Computed values

compound, space group, method, remark, result
Ba1 Cd1 F1 P1, "P4/nmm, tetragonal", r2SCAN+SOC, -, "thermopower S (undoped, T = 900 K) -298 μV/K"
LaIr4B4, P42/n, r2SCAN+SOC, "The undoped crystal's own electrons and holes change the coefficient by 10 μV/K or more up to 10²¹ per cm³ at 300 K, up to 10²¹ at 600 K and up to 10²¹ at 900 K, and the second set's often at heavier doping and lower temperature too. Those values, of which some even have their sign reversed, hang on the overlap, and on giving electrons and holes the same relaxation time. r2SCAN can close a real gap. HSE06 gives these bands no gap", Seebeck tensor component Saa at 300 K without doping -31 μV/K; Seebeck tensor component Saa at 600 K without doping -49 μV/K; Seebeck tensor component Saa at 900 K without doping -55 μV/K; undoped c-axis Seebeck coefficient at 300 K 18 μV/K; undoped c-axis Seebeck coefficient at 600 K 31 μV/K; undoped c-axis Seebeck coefficient at 900 K 42 μV/K
Hf2 Mg3 N6 Zr1, "C2/m, monoclinic", r2SCAN+SOC, -, "thermopower S (undoped, T = 900 K) -426 μV/K"
HoBi2O4Br, P4/mmm, r2SCAN+SOC, -, "thermopower S (undoped, T = 900 K) -534 μV/K"